First-principles data

Calculations on an O_Se center in GaSe [P-6m2] (site 2i at 2/3 1/3 0.15, in the growth that favours it most) with r2SCAN+rVV10 with HSE06 band edges yield a formation energy with Fermi level in mid gap of 0.93 eV.